DFT results

Formula  Space group  Method  Cell volume V [Å³]  Number of atoms in the cell
AgCuIn2S4  I-42m  PET-OMat-S (machine-learned potential)  373.7  16